Simulation summary

[r²SCAN] Pt2BaP3 in P21/c: ε_inf = 16.7, lattice contribution to the static dielectric constant = 12.2, n = 4.08, birefringence = 0.861, sub-bandgap reflectance = 0.368, electronic polarizability = 27.2 Å³ per formula unit
[phonons alone in r²SCAN, at 300 K] cobalt digermanide in Fm-3m: electron mean free path λ (300 K) = 5.6 nm, phonon-limited electrical resistivity at 300 K = 19.07 μΩ cm [expt.: CoGe2 (phase not stated): resistivity 35 μΩ cm]
[r²SCAN+rVV10 with HSE06 band edges] Mg2SrSb2 in P-3m1, Te-on-Sb substitution (Te_Sb), in the growth environment that most promotes this defect: ΔH_f (E_F = E_VBM + E_g/2) = 0.13 eV
[r²SCAN+U] CoYB5O10 in P21/c: ⟨μ_spin(Co)⟩ including induced moments = 3 μ_B
[mBEEF] Ba2FePbS6 in P4/mmm (remark: doubtful: it includes the strain energy of another functional's geometry): heat of formation = -0.89 eV atom⁻¹
[r²SCAN] Mo3Ni2Pt4 in C2/m: DOS at the Fermi level = 0.82 per eV per atom
[r²SCAN+rVV10] Bi6RhBa2 in P-3m1: mean atoms-in-molecules (AIM) basin volume for Ba = 27.9 Å³, mean atoms-in-molecules (AIM) basin volume for Rh = 21.0 Å³, mean atoms-in-molecules (AIM) basin volume for Bi = 34.3 Å³
[r²SCAN] GaHg2CuS4 in I-4 (remark: without LO-TO splitting): maximum zone-center phonon frequency (no LO-TO splitting) = 339 cm-1
[r²SCAN shifted to the HSE06 gap with spin–orbit coupling] Pb2Cs3I2Cl5 in I4/mmm: static refractive index n(0) = 1.98, ε_inf = 3.94, index of refraction at 589 nm = 2.15, Δn (long-wavelength limit) = 0.099, Δn(589 nm) = 0.148, photon energy at which the direct absorption coefficient reaches 1 μm⁻¹ = 1.97 eV
[r²SCAN+U+rVV10] MnCu2BaBr8 in C2/m: formation energy relative to the convex hull = 104 meV per atom, theoretical density = 4.45 g/cc
[r²SCAN+rVV10] a-Ge33Se67 (remark: a learned potential made the glass): density (d) = 4.083 g/cc, Young modulus = 15.2 GPa, CN_avg = 2.66, avg. bond length = 2.381 Å, formation energy E_f = -0.191 eV atom⁻¹
[PBEsol] inverse Heusler CoMn2Sb(110) surface, t_film = 4.2 Å: specific surface energy = 1.57 J m-2
[r²SCAN+rVV10] NbAgTl2S4 in Fddd: mean atomic volume = 26.6 A^3/atom
[r²SCAN] InNi5Ce in P63/mmc: distance between nearest nickel atoms = 2.41 Å, shortest Ni–In distance = 2.61 Å, shortest Ce–Ni distance = 2.80 Å
[r²SCAN] Mo2CaO7 in P21: electron Fröhlich parameter α_e = 10.4, hole Fröhlich coupling constant = 21.2, average longitudinal optical (LO) phonon energy = 49 meV
[PBEsol] ZnCa3N2O in P4/mmm: compression modulus = 95 GPa
[r²SCAN] Cu19Sr19O41 in Cmmm: shortest Cu–O distance = 1.76 Å, shortest Sr–O distance = 2.57 Å
[r²SCAN shifted to the HSE06 gap with spin–orbit coupling] Bi4Al2Ba3 in C2/c: n (λ = 589 nm, E at 42° to a) = 3.51, refractive index at 43° from [001] at a wavelength of 589 nm = 3.76, refractive index n_b at 589 nm = 3.87
[PBE0] Dy4CaRaO8 in Pmc21: heat of formation = -3.39 eV atom⁻¹
[LDA] tetrapotassium hexaniobate in Pna21 (remark: the highest polar mode's): ω_TO(Γ) = 919 cm-1
[PET-MAD-S 1.6 (machine-learned potential)] Pt12WMg3 in P4/mmm, Ca-on-Mg substitution (Ca_Mg) (site 1 of 2), 1 in every 6 substituted: substitutional energy = 0.16 eV
[r²SCAN+SOC] MgZnGa in P63/mmc: DOS near E_F (about ±0.2 eV) = 0.295 states/eV per atom
[r²SCAN] Au6CaGe2 in P4/mmm: optical dielectric constant (real part, 633 nm) = -7.4, optical dielectric constant (imaginary part, 633 nm) = 20
[r²SCAN] olivine-type TmNaGeO4: rigidity modulus = 53.8 GPa, Young modulus = 137 GPa, Poisson's ratio = 0.28, theoretical density = 5.83 g/cc, inverse volume compressibility = 103 GPa, universal anisotropy index A^U = 0.03
[r²SCAN+rVV10 shifted to the HSE06 gap] SnLi2Cs2Br6 in C2/m: n (λ = 589 nm, E at 8° to a) = 1.87, refractive index n_b at 589 nm = 1.89, refractive index at 589 nm nearly normal to the ab plane = 1.92
[DD-RSH-CAM] Zn6CdMgS8 in P-42m, Hg-on-Zn substitution (Hg_Zn) (site 1 of 3), 1 in every 12 substituted: computed width of the largest electronic gap close to E_F = 3.604 eV, computed HOMO-LUMO energy gap ΔE_HL = 3.604 eV
[r²SCAN] HgCd2Mg2Te5 in R3m: CBM effective mass = 0.10 m0
[r²SCAN shifted to the HSE06 gap] PdBaO2 in Cmcm: static refractive index n(0) = 2.18, ε_inf = 4.77, index of refraction at 589 nm = 2.29, Δn (long-wavelength limit) = 0.277, Δn(589 nm) = 0.375, photon energy at which the direct absorption coefficient reaches 1 μm⁻¹ = 2.73 eV
[r²SCAN+rVV10] CaZn2P2(0001) on a bismuth telluride (0001) substrate: work of separation = 0.41 J m-2, shortest interatomic distance across the interface = 2.94 Å
[r²SCAN with spin–orbit coupling] Bi2Ca2O5 in P21/c, p-type carriers: highest power factor normalised by the relaxation time at 300 K = 11 ×10¹⁰ W/(m K² s), highest power factor normalised by the relaxation time at 600 K = 25 ×10¹⁰ W/(m K² s), highest power factor normalised by the relaxation time at 900 K = 37 ×10¹⁰ W/(m K² s)
[r²SCAN+rVV10] C12H8MnN8 in P21: mean atoms-in-molecules (AIM) basin volume for Mn = 10.7 Å³, mean atoms-in-molecules (AIM) basin volume for C = 10.0 Å³, mean atoms-in-molecules (AIM) basin volume for N = 14.2 Å³, mean atoms-in-molecules (AIM) basin volume for H = 6.5 Å³
[r²SCAN+rVV10] AuTlSe in Pmma: heat of formation = -0.28 eV atom⁻¹